## hexagonal gallium nitride, (P_N + In_Ga) complex
r²SCAN results
E(d = 3.23 Å) − E(nearest pair) for q = 0 (lowest found): -0.55 eV
E(d = 3.73 Å) − E(nearest pair) for q = 0 (lowest found): -0.36 eV
E(d = 3.74 Å) − E(nearest pair) for q = 0 (lowest found): -0.31 eV
E(d = 4.54 Å) − E(nearest pair) for q = 0 (lowest found): -0.19 eV